Computed values

Formula & Symmetry & Method & Result \\
\hline
CoNi$_{2}$ZnN & P4/mmm & DFT-r2SCAN & V$_{zz}$ at the N nucleus -0.92 ×10²¹ V/m²; electric field gradient asymmetry η at the nitrogen nucleus 0.00; N quadrupolar coupling constant C$_{Q}$ (absolute value) 0.454 MHz; highest nuclear quadrupole resonance frequency of nitrogen 0.340 MHz \\
Ba3Sb2 & P-3m1 & r2SCAN+rVV10 shifted to the HSE06 gap & theoretical absorption onset energy minus bandgap 0.51 eV; absorption threshold for vertical transitions at α = 10 μm⁻¹ 1.61 eV; direct contribution to the absorption coefficient at 589 nm 14 per μm; η$_{max}$ of an ideal 0.5 μm thick solar cell (direct transitions only) 13.8 % \\